Calculated properties

SOGGA run on Zr2AgGa (space group P4/mmm) finished: elastic constant C13 = 104.0 GPa, elastic constant C33 = 178.8 GPa, elastic constant C44 = 85.19 GPa, Poisson's ratio (Hill average) = 0.327, longitudinal speed of sound in a polycrystal = 4.756 km/s, transverse speed of sound in a polycrystal = 2.410 km/s